With HSE06+SOC, we obtain for holes in tetragonal ZrOS in P4/nmm a (PF/τ)_max (300 K, abs(S) ≥ 100 μV/K) of 6.1 ×10¹⁰ W/(m K² s).
Calculations on mobile electrons in orthorhombic bismuth tungstate in Pca2_1 with r²SCAN+SOC yield a max. power factor/τ (T = 300 K) of 6.1 ×10¹⁰ W/(m K² s), a max. power factor/τ (T = 600 K) of 14 ×10¹⁰ W/(m K² s) and a max. power factor/τ (T = 900 K) of 21 ×10¹⁰ W/(m K² s).
With r²SCAN+SOC, we obtain for holes in BiTiNbO6 in P1 a max. power factor/τ (T = 300 K) of 19 ×10¹⁰ W/(m K² s), a max. power factor/τ (T = 600 K) of 28 ×10¹⁰ W/(m K² s) and a max. power factor/τ (T = 900 K) of 32 ×10¹⁰ W/(m K² s).
With HSE06+SOC, we obtain for mobile electrons in stannite-type copper zinc silicon sulfide a (PF/τ)_max (300 K, abs(S) ≥ 100 μV/K) of 2.0 ×10¹⁰ W/(m K² s) and a (PF/τ)_max (600 K, abs(S) ≥ 100 μV/K) of 6.8 ×10¹⁰ W/(m K² s).
Calculations on electrons in Ruddlesden-Popper Ba2SnO4 in I4/mmm with r²SCAN+SOC yield a max. power factor/τ (T = 300 K) of 2.6 ×10¹⁰ W/(m K² s), a max. power factor/τ (T = 600 K) of 7.1 ×10¹⁰ W/(m K² s) and a max. power factor/τ (T = 900 K) of 14 ×10¹⁰ W/(m K² s).
Calculations on mobile electrons in Cu2HgSnTeS3 in Cm with r²SCAN+SOC (remark: The undoped crystal's own electrons and holes change the coefficient by 10 μV/K or more up to 10¹⁸ per cm³ at 300 K, up to 10¹⁹ at 600 K and up to 10²⁰ at 900 K, and the second set's often at heavier doping and lower temperature too. Those values hang on the gap, and on giving electrons and holes the same relaxation time. r2SCAN usually makes a gap too narrow. HSE06 gives these bands a gap of 0.51 eV) yield a (PF/τ)_max (600 K, abs(S) ≥ 100 μV/K) of 7.3 ×10¹⁰ W/(m K² s) and a (PF/τ)_max (900 K, abs(S) ≥ 100 μV/K) of 16 ×10¹⁰ W/(m K² s).
Calculations on mobile electrons in Ta2NbO7F in Cmmm with r²SCAN+SOC yield a max. power factor/τ (T = 300 K) of 11 ×10¹⁰ W/(m K² s), a max. power factor/τ (T = 600 K) of 27 ×10¹⁰ W/(m K² s) and a max. power factor/τ (T = 900 K) of 43 ×10¹⁰ W/(m K² s).
With r²SCAN+SOC, we obtain for p-type carriers in Cu3AsSeS3 in Cm (remark: The undoped crystal's own electrons and holes change the coefficient by 10 μV/K or more up to 10²⁰ per cm³ at 300 K, up to 10²¹ at 600 K and up to 10²¹ at 900 K, and the second set's often at heavier doping and lower temperature too. Those values hang on the overlap, and on giving electrons and holes the same relaxation time. r2SCAN can close a real gap. HSE06 gives these bands a gap of 0.39 eV) a (PF/τ)_max (600 K, abs(S) ≥ 100 μV/K) of 35 ×10¹⁰ W/(m K² s).